{"compound": "tetragonal CmSi2(001) surface", "space_group": "I4_1/amd", "system": "top layer Si, then Cm", "method": "DFT-r2SCAN", "outer atoms move out from slab middle (Si) [Å]": -0.12}
{"compound": "tetragonal Cr5Ge3(110) surface", "space_group": "I4/mcm", "system": "top layer half a plane of Ge, then Cr2Ge", "method": "DFT-r2SCAN", "outer atoms move out from slab middle (Ge) [Å]": 0.09}
{"compound": "monoclinic K6O7Ti2(10-2) surface", "space_group": "P2_1/c", "system": "top layer KO, then K", "method": "DFT-r2SCAN", "outer atoms move out from slab middle (O) [Å]": -0.03, "outer atoms move out from slab middle (K) [Å]": 0.02}
{"compound": "orthorhombic GeS2Sc3(011) surface", "space_group": "Immm", "system": "top layer half a plane of Sc, then S, Sc and Ge", "method": "DFT-r2SCAN", "outer atoms move out from slab middle (Sc) [Å]": -0.35}
{"compound": "cubic AuInZr(110) surface", "space_group": "F-43m", "system": "top layer AuInZr, then AuInZr", "method": "DFT-r2SCAN", "outer atoms move out from slab middle (Zr) [Å]": -0.05, "outer atoms move out from slab middle (Au) [Å]": -0.06, "outer atoms move out from slab middle (In) [Å]": -0.03}
{"compound": "orthorhombic Ba2O3Sr(010) surface", "space_group": "Fddd", "system": "top layer Ba2O3Sr, then Ba2O3Sr", "method": "DFT-r2SCAN", "outer atoms move out from slab middle (O) [Å]": -0.14, "outer atoms move out from slab middle (Ba) [Å]": 0.04, "outer atoms move out from slab middle (Sr) [Å]": -0.15}
{"compound": "full-Heusler Co2SnV(111) surface", "system": "top layer half a plane of V, then Co", "method": "DFT-r2SCAN", "outer atoms move out from slab middle (V) [Å]": -0.20}
{"compound": "tetragonal CoPTa4(001) surface", "space_group": "P4/mcc", "system": "top layer half a plane of CoP, then 4 Ta", "method": "DFT-r2SCAN", "outer atoms move out from slab middle (Co) [Å]": -0.07, "outer atoms move out from slab middle (P) [Å]": -0.12}